Calculated properties

Task: estimate the r²SCAN+rVV10 result for the (0 1 0) β-SnSe surface (outermost layer Sn, subsurface Se).
Answer: cleavage energy Ecl 33.0 meV/Å² and mean tensile surface stress (τ11 + τ22)/2 -0.2 N/m

Task: estimate the r²SCAN+rVV10 result for the (0001) facet of bismuth manganese telluride Bi₂MnTe₄ in R3̄m (outermost layer Te, subsurface Bi).
Answer: cleavage energy Ecl 19.3 meV/Å² and mean tensile surface stress (τ11 + τ22)/2 0.1 N/m